| Compound | Space group | Functional | Result |
|---|---|---|---|
| FeNi7 | P-6m2 | DFT-PBEsol | volume of the conventional unit cell (Z = 1) 84.01 Å³ |
| hexagonal Fe3UB2 | P6/mmm | DFT-PBE | cell volume V (6 atoms) 63.72 Å³ |
| BiCuS | Pnma | revTPSS | cell volume V (12 atoms) 257.6 Å³ |
| rhombohedral CsGeCl3 | R3m | B3PW91 | cell volume V (hexagonal axes) 519.8 Å³; number of formula units Z 3; volume per atom 34.65 Å³ |
| monoclinic Ni5Ba2Ge4 | C2/m | DFT-r2SCAN | volume of the unit cell (Z = 2) 421.7 Å³ |
| cubic KCsO | F-43m | DFT (LDA) | conventional cell volume 286.7 Å³; number of atoms in the cell 12; volume per atom 23.89 Å³ |
| trigonal MnZnF6 | P312 | MACE-MPA-0 (machine-learned potential) | volume of the conventional unit cell (8 atoms) 96.77 Å³ |
| cubic Ca2OsNaO6 | Fm-3m | MACE-MPA-0 (machine-learned potential) | unit cell volume (Z = 4) 521.7 Å³ |
| PtPdGeSi | Pmc21 | DFT-PBE | conventional cell volume (Z = 2) 128.2 Å³ |
| hexagonal GaZnY | P6_3mc | DFT-r2SCAN | unit cell volume 119.7 Å³; number of formula units Z 2 |
| monoclinic Al2CdZnAs2O2 | P2_1 | DFT-HSE06 | volume of the unit cell (16 atoms) 282.5 Å³; volume per atom 17.66 Å³ |
| trigonal silver iodide (AgI) | P3m1 | HSEsol | volume of the unit cell (Z = 6) 394.4 Å³ |
| orthorhombic Ru3CoY2P4 | C222 | PET-OMat-S (machine-learned potential) | unit cell volume (Z = 2) 304.7 Å³ |
| hexagonal YCaKF6 | P-6 | WC | unit cell volume (Z = 1) 116.9 Å³; volume per atom 12.99 Å³ |
| zinc-blende SiSn | - | MACE-MPA-0 (machine-learned potential) | volume of the unit cell 218.3 Å³; number of formula units Z 4 |
| rhombohedral Na3VO4·3H2O | R3 | DFT-r2SCAN | unit cell volume (hexagonal axes) 475.3 Å³; number of atoms in the cell 51 |
| hexagonal AuSrSb | P-6m2 | SevenNet-l3i5 (machine-learned potential) | unit cell volume (Z = 1) 88.52 Å³ |
| tetragonal CdCaO2 | P4/mmm | DFT (LDA) | unit cell volume (Z = 1) 54.78 Å³ |
| monoclinic Ti2WHfC4 | C2/m | DFT-r2SCAN | unit cell volume (16 atoms) 171.1 Å³ |
| tetragonal RuCoNbSi2 | I-4m2 | PET-OMat-S (machine-learned potential) | volume of the unit cell 140.4 Å³; number of formula units Z 2 |
| La2O2Te | I4/mmm | LAK | unit cell volume (Z = 2) 233.4 Å³ |
| tetragonal AlCsF3 | I4mm | DFT-r2SCAN | cell volume (Z = 4) 397.6 Å³ |
| hexagonal Zn2ScSe3F | P-6m2 | DFT-PBEsol | unit cell volume (Z = 1) 119.5 Å³ |
| Cu2CdSiSe4 | I-42m | HSEsol | unit cell volume 350.4 Å³; number of atoms in the cell 16 |